First-principles data

Q: What does r2SCAN+U give for NiGeO3 (R-3)?
A: The unit-cell volume (hexagonal axes, Z = 6) is 288.9 Å³.

Task: estimate the GGA-PBEsol result for CdSnO3 (Pnma).
Answer: cell volume V 241.5 Å³ and number of formula units Z 4

Q: What does GGA-PBEsol give for Ta₇WN₈ (P-3m1)?
A: The unit cell volume is 168.0 Å³ and the number of atoms in the cell is 16.

Q: What does SevenNet-0 (machine-learned potential) give for YLu₃Sb₂S₂ (Cm)?
A: The unit cell volume (Z = 2) is 383.2 Å³.

Q: What does GGA-PBEsol give for Zr₂Ga (I4/mcm)?
A: The cell volume (Z = 4) is 235.9 Å³.

Task: estimate the MEAM (force field) result for Ni₄Cu₅ (I4/mmm).
Answer: unit cell volume 205.1 Å³ and number of atoms in the cell 18

Task: estimate the r²SCAN result for Fe₃AlTe₂ (P6₃/mmc).
Answer: unit cell volume (Z = 2) 247.9 Å³

Task: estimate the r²SCAN result for Ga₆Al₇ (C2/m).
Answer: cell volume V (26 atoms) 456.6 Å³

Q: What does PET-OMat-S (machine-learned potential) give for LaBi2 (Cmce)?
A: The volume of the unit cell is 804.6 Å³, the number of formula units Z is 8 and the volume per atom is 33.52 Å³.

Q: What does GGA-PBEsol give for Co₄AuGa₅ (P4/mmm)?
A: The unit cell volume (Z = 1) is 124.6 Å³.

Q: What does r2SCAN+rVV10 give for C₃₂H₂₈CuN₄O₈ (P-1)?
A: The volume of the unit cell (73 atoms) is 673.1 Å³.

Q: What does r²SCAN give for LaLuCu₂O₂Se₂ (P4mm)?
A: The cell volume is 135.7 Å³ and the number of atoms in the cell is 8.

Q: What does WC give for BaSrTi₂O₆ (BST 50/50) (I4mm)?
A: The volume of the unit cell (20 atoms) is 245.8 Å³.

Q: What does HSE give for LiBO₂ (lithium metaborate) (Cmc2₁)?
A: The unit cell volume (Z = 4) is 110.2 Å³ and the volume per atom is 6.890 Å³.

Task: estimate the PET-MAD-S 1.6+D3(BJ) (machine-learned potential) result for Ca₂PN₃ (Cmc2₁).
Answer: volume of the unit cell 324.2 Å³ and number of atoms in the cell 24

Task: estimate the r²SCAN result for LaPtGa (P-62m).
Answer: volume of the conventional unit cell 195.3 Å³ and number of atoms in the cell 9